Computed values

We ran MACE-MPA-0 (machine-learned potential) on CrMnAs2 [Pmn21] (under biaxial strain of -0.5% in the (100) plane) and found that its strain energy is 0.341 meV per atom and its average in-plane normal stress (+ tensile, − compressive) is -0.734 GPa. We ran RPA@r²SCAN on YScGe2 [Pm] and found that its ΔE_mix vs. Cmcm ScGe and Cmcm YGe is 26.72 meV per atom. When PuSi3 [P4/mmm] is calculated with DFT-HSE06, the net spin moment is 0.0 μB per atom. We ran r²SCAN+U on RbKPuBr6 [Cc] and found that its energy above the convex hull is 11 meV per atom and its D_calc is 4.31 g cm⁻³. When the ZrCr5P3 (0 0 1) surface [P21/m] (top layer Zr, then Cr) is calculated with DFT-r2SCAN, the work function φ is 2.9 eV. When C14H16F2O2 [P-1] is calculated with r²SCAN+rVV10 shifted to the HSE06 gap, the direct-transition absorption onset at α = 1 × 10⁴ cm⁻¹ is 5.37 eV, the calculated excess of the optical onset over the energy gap is 0.08 eV, the direct-transition absorption onset at α = 10 × 10⁴ cm⁻¹ is 5.54 eV, the direct optical absorption coefficient α at λ = 589 nm is 0.00 per μm and the limiting efficiency of a 0.5-micrometre-thick solar cell based on the direct absorption spectrum is 0.0 %. When SrYCuS3 [Cmcm] is calculated with r²SCAN + SOC, the spin splitting of the valence band is 0.00 meV, the linear spin-splitting coefficient for holes is 0.00 eV Å, the spin-splitting energy ΔE (CB) is 0.00 meV and the linear spin-splitting coefficient of the conduction band is 0.00 eV Å. When NiTiTaO6 [P42nm] is calculated with r²SCAN+U, the absolute local spin moment on Ni including SOC is 1.05 Bohr magnetons. We ran DFT-r2SCAN on AlMoReO6 [P42nm] and found that its highest magnetic moment on any atom is 0.50 Bohr magnetons, its μ0M is 0.00 T and its magnetic energy difference ΔE = E_other − EFM (lowest-energy other order) is -17 meV per magnetic atom. We ran r²SCAN+rVV10 on Y4O [C2/c] and found that its formation energy per atom is -1.2 eV/atom. When NaEuVO4 [Cmcm] is calculated with DFT-r2SCAN (remark: has imaginary modes; may be too low, without LO-TO splitting), the ω_max is 854 cm⁻¹. We ran DFT-r2SCAN on the (001) surface of RbGd2CuS4 [Cmcm] (ending in RbCuS over S and, on the other side, ending in S over Gd) and found that its mean surface excess energy per unit area is 0.52 J m-2, its E − E_VBM of occupied surface states is 0.21 eV and its directionally averaged mean tensile surface stress f is 0.2 N/m. When Ba2PdAu3Zn4 [P-4m2] is calculated with DFT-r2SCAN, the electronic density of states at the Fermi level N(EF) is 0.47 per eV per atom. We ran DFT-HSE06 on CrIrCl6 [C2] and found that its magnitude of the largest Cr magnetic moment within atomic spheres is 2.77 Bohr magnetons. When RuBi4Br2 [I4/m] (under biaxial strain of +2% in the (110) plane) is calculated with r²SCAN+D3(BJ) (remark: doubtful: the cells may differ in a second way, such as a distortion that only some of them made, so their differences needn't come from the stated change), the calculated band gap Eg is 0.9 eV. We ran r²SCAN+rVV10 on Gd6NiTe2 [P-62m] and found that its D_calc is 8.60 g cm⁻³.